DFT results

| Crystal | Symmetry | Functional | Result |
|---|---|---|---|
| ZrGa2 | Cmmm | r²SCAN | stiffness matrix element C11 204 GPa; stiffness matrix element C12 62.6 GPa; stiffness matrix element C13 75.1 GPa; stiffness matrix element C22 182 GPa; stiffness matrix element C23 64.5 GPa; stiffness matrix element C33 193 GPa |
| SrYAuTe3 | P21/m | r²SCAN+rVV10 | stiffness matrix element C11 46.5 GPa; stiffness matrix element C12 23.0 GPa; stiffness matrix element C13 37.9 GPa; stiffness matrix element C22 87.0 GPa; stiffness matrix element C23 29.4 GPa; stiffness matrix element C33 52.5 GPa |
| NiP2Se6 | C2 | r²SCAN+rVV10 | stiffness matrix element C46 -0.4 GPa |
| Fe2Ni3Ir2 | C2/m | r²SCAN | stiffness matrix element C11 366 GPa; stiffness matrix element C12 192 GPa; stiffness matrix element C13 149 GPa; stiffness matrix element C22 312 GPa; stiffness matrix element C23 199 GPa; stiffness matrix element C33 360 GPa |
| Tl3NbS4 | I-43m | r²SCAN+rVV10 and r²SCAN | stiffness matrix element C11 58.1 GPa; stiffness matrix element C12 12.7 GPa; stiffness matrix element C44 2.1 GPa |
| Sc2AlCrO6 | R3 | r²SCAN+U | stiffness matrix element C11 377 GPa; stiffness matrix element C12 176 GPa; stiffness matrix element C13 123 GPa; stiffness matrix element C33 265 GPa; stiffness matrix element C44 111 GPa; stiffness matrix element C14 3.1 GPa |
| BaPtZnSn2 | P4/nmm | r²SCAN | stiffness matrix element C11 113 GPa; stiffness matrix element C12 34.4 GPa; stiffness matrix element C13 54.5 GPa; stiffness matrix element C33 105 GPa; stiffness matrix element C44 28.5 GPa; stiffness matrix element C66 29.0 GPa |
| Mg5Ag6Zn | Immm | r²SCAN | stiffness matrix element C44 55.3 GPa; stiffness matrix element C55 14.6 GPa; stiffness matrix element C66 55.3 GPa |